Formula  Symmetry  System  Functional  Result
Na3TeO4Cl  P-43m  -  GGA-PBEsol  min. optical phonon freq. at Γ (imag. as negative) 87.78 cm⁻¹; mean high-frequency relative permittivity 2.909; mean long-wavelength refractive index 1.706; birefringence n∥ − n⊥ relative to the optic axis 0.000
CoNiAg  I4mm  -  r2SCAN meta-GGA  min. optical phonon freq. at Γ (imag. as negative) 112.3 cm⁻¹
HgYAuGa  F-43m  lattice fixed to that of MgYAuGa  GGA-PBEsol  min. optical phonon freq. at Γ (imag. as negative) 89.64 cm⁻¹
Cr2S3Se  P3m1  at 4 GPa  LDA+U  min. optical phonon freq. at Γ (imag. as negative) 45.88 cm⁻¹
YSc2Au3  P4/mmm  -  PET-OMAD-S (machine-learned potential)  min. optical phonon freq. at Γ (imag. as negative) 51.06 cm⁻¹
Ga2SbBi  I-42d  lattice fixed to that of Al2SbBi  GGA-PBEsol  min. optical phonon freq. at Γ (imag. as negative) 39.07 cm⁻¹
WMo10  C2/m  -  MACE-MPA-0 (machine-learned potential)  min. optical phonon freq. at Γ (imag. as negative) 83.55 cm⁻¹
K2Na4BiAs  Pmm2  -  r2SCAN meta-GGA  min. optical phonon freq. at Γ (imag. as negative) 43.38 cm⁻¹